Q: What does r2SCAN give for Ag₅In in Amm2?
A: The energy above the ground-state hull is 20 meV atom⁻¹, the cohesive energy per atom is 2.81 eV/atom, the DOS at the Fermi level is 0.24 per eV per atom, the band value of the electronic specific heat coefficient is 3.36 mJ/(mol K²) and the density ρ is 10.02 g/cm3.